Computed values

We ran HSE06 on ordered In0.75Ga0.25As0.75Sb0.25 [No. 25] and found that its conventional cell volume (8 atoms) is 228.1 Å³ and its volume per atom is 28.51 Å³.

When L10 PdAu [No. 123] is calculated with rev-vdW-DF2, the conventional cell volume (Z = 1) is 32.40 Å³ and the volume per atom is 16.20 Å³.